According to r²SCAN, from the Fermi surface, ScSn (Cmcm) has a mean plasma frequency of 3.69 eV.
At the r²SCAN, from the Fermi surface level, ZnAl5O8 (F-43m) shows a mean plasma frequency of 3.04 eV.
According to r²SCAN, from the Fermi surface, YZrSn (P4/nmm) has a mean plasma frequency of 2.63 eV.
At the r²SCAN, from the Fermi surface level, orthorhombic MnCoSi (Pnma) shows a mean plasma frequency of 2.98 eV.
According to r²SCAN, from the Fermi surface, ScTaC2 (R-3m) has a mean plasma frequency of 3.76 eV.
According to r²SCAN+rVV10, from the Fermi surface, NaHf3S6 (C2/m) has a mean plasma frequency of 2.76 eV.
According to r²SCAN, from the Fermi surface, Zr3InH2 (Ama2) has a mean plasma frequency of 3.22 eV.
According to r²SCAN, from the Fermi surface, La2IrGa (P21/m) has a mean plasma frequency of 3.20 eV.
At the r²SCAN, from the Fermi surface level, Cu4Zn3Ga (Im-3m) shows a mean plasma frequency of 8.49 eV.